α-AgGaO2 / r2SCAN + SOC (remark: The undoped crystal's own electrons and holes change the coefficient by 10 μV/K or more up to 10¹⁸ per cm³ at 900 K, and the second set's often at heavier doping and lower temperature too. Those values hang on the gap, and on giving electrons and holes the same relaxation time. r2SCAN usually makes a gap too narrow. HSE06 gives these bands a gap of 2.01 eV) / σ/τ (undoped, 600 K): 0.00032 ×10¹⁸ per Ω m s / σ/τ (undoped, 900 K): 0.019 ×10¹⁸ per Ω m s